{"compound": "tavorite-type LiFe(SO4)F", "method": "r2SCAN+U", "nearest neighbours (S–O) [Å]": 1.46, "nearest neighbours (Li–F) [Å]": 1.85, "nearest neighbours (Fe–F) [Å]": 1.99}